DFT results

RhAl2 [I4/mmm] by r²SCAN => DOS at the Fermi level 0.26 per eV per atom
anti-Ruddlesden-Popper Ca4Sb2O(001) [I4/mmm] by r²SCAN+rVV10 => surface ionization potential (IP) 3.83 eV
Pt6CuGa2 [P42/mnm] by r²SCAN => ΔEf -0.40 eV per atom
CuAu-ordered CuInTe2 [P-4m2] by r²SCAN+rVV10 and r²SCAN => strongest IR peak position 162 cm-1, integrated IR intensity (strongest peak) 279 km/mol, total intensity of the IR-active modes 402 km/mol, maximum polar-mode LO frequency ωLO 192 cm-1
Zn2Ti2SnO7 [Cmcm] by r²SCAN => B0 66 GPa
Pb2Ti3O8 [C2/m] by r²SCAN => magnetization M 0.00 μB/atom
MnV2O4 [P21/c] by r²SCAN+U => ΔE to next VB (same spin) 0.00 eV
amorphous Al47P28Si25 oxide by r²SCAN+rVV10 (remark: a learned potential made the glass) => mass density 2.431 g cm⁻³, E 77.321 GPa, average number of nearest neighbors per cation 4.101, mean bond distance 1.665 Å, formation energy per atom (E_form) -2.905 eV per atom
Ti2Ga3 on InGaP2(110) by r²SCAN => interfacial energy 0.73 J/m^2
Ca2Pd6B [Fm-3m] by PET-MAD-S 1.6 (machine-learned potential) => polycrystalline P-wave velocity 4.493 km s⁻¹, isotropic aggregate VS 2.252 km s⁻¹, elastic Debye temperature θD 297.9 K
BaMnSe2 [P21/c], at 300 K by r²SCAN+rVV10 => κL,a 1.2 W m-1 K-1, lattice thermal conductivity along the b axis 1.6 W m-1 K-1, LTC along the c-axis 1.7 W m-1 K-1
spessartine (Mn3Al2Si3O12) by vdW-DF2 => B0 151 GPa [experiment: bulk modulus 174 GPa (spessartine, 298 K)]